Simulation summary

- Sr2YGaS5 [Cmc21]: HSE06 computed minimum direct band gap 2.85 eV, computed energy gap including spin-orbit interaction 2.84 eV